Calculated properties

r2SCAN predicts that YCuOTe [P4/nmm] has an energy above hull of 43 meV/atom, a cohesive energy of 5.30 eV/atom, a density of 6.60 g/cm³ and a formation energy with spin-orbit coupling of -2.014 eV/atom. r²SCAN+rVV10 predicts that TaSe$_{5}$ [Cmcm] has a unscreened plasma energy of free electrons of 3.54 eV, a least unscreened plasma energy over polarisations of 0.67 eV, a lowest plasmon of 19.97 eV, a sunlight absorbed by an opaque piece of 56 % and a width of hyperbolic range of 0.11 eV. r²SCAN+U gives Y$_{2}$W$_{2}$O$_{7}$ [C2/m] a largest spin moment within a sphere of 1.46 μB. MS2 predicts that CsSc(SeO$_{3}$)$_{2}$ [Pnma] has an energy of formation of -1.8 eV/atom. r2SCAN predicts that Se substituting for Br (4-fold site) in Na2FeBr4 [Cmmm] (1 in 16) has a net spin moment of the cell of 17 μB and a largest spin moment on one atom of 3.707 μB. r2SCAN predicts that Hf$_{2}$ZrTaN [P4/mmm] has a colour CIELAB (L*) of 78, a colour CIELAB (a*) of -1, a colour CIELAB (b*) of 5 and a colour CIELAB (C*) of 5. HSE12s gives the (001) surface of TiCoAl [Cmcm] (10.0 Å film) a work function of 4.1 eV. HSE06 gives RbKS [F-43m] a theoretical least direct gap of 3.46 eV and a theoretical band gap with spin-orbit coupling of 3.12 eV.